Sn$_2$Fr$_4$S$_5$ (P$\bar{1}$) was studied in r2SCAN, where its magnetic moment per formula unit equals 0.00 μB.
Within r2SCAN+rVV10, TiSrN$_2$ (P4/nmm) is found to have a magnetic moment per formula unit of 0.00 μB.
MoSeCl$_3$ (C2/c) was studied in r2SCAN+U+rVV10, where its magnetic moment per formula unit equals 0.00 μB.
Within PBE+U, Rb3Mn2FeF9 (P63/mmc) is found to have a magnetic moment per formula unit of 0.00 μB.
AgMnS2 (P63/mmc) was studied in LDA (remark: other calculations of this phase find no net moment), where its magnetic moment per formula unit equals 2.06 μB.
Within r2SCAN+U, Co$_2$O$_5$P (P$\bar{1}$) is found to have a magnetic moment per formula unit of 1.00 μB.
Cd$_3$AgRu$_3$Co (P4mm) was studied in r2SCAN (remark: another spin order may be lower), where its magnetic moment per formula unit equals 5.05 μB.
Within r2SCAN, TlMn$_3$O$_4$ (Fm$\bar{3}$m) (remark: another spin order may be lower) is found to have a magnetic moment per formula unit of 12.02 μB.
infinite-layer NiLaO$_2$ was studied in r2SCAN+D3 (remark: in its own antiferromagnetic order), where its magnetic moment per formula unit equals 0.00 μB.
Within HISS, NpNa$_4$O$_5$ (I4/m) (remark: other calculations of this phase find no net moment) is found to have a magnetic moment per formula unit of 1.0 μB.
Within r2SCAN, YBa$_2$HO$_3$ (P4/nmm) is found to have a magnetic moment per formula unit of 0.00 μB.
Ni3Pd2Cu3 (P4mm) was studied in r2SCAN, where its magnetic moment per formula unit equals 0.00 μB.